Calculated properties

r2SCAN+U predicts that KFe(SeO₄)₂ (space group C2/m) has a mean atomic volume of 15.0 Å³ per atom.
r²SCAN predicts that CaCu₂O₃ (space group Pmmn) (at 300 K) has a median mean free path of heat-carrying phonons of 17 nm, a median vg of heat-carrying phonons of 2.8 km s⁻¹ and a median lifetime of heat-carrying phonons of 6.9 ps.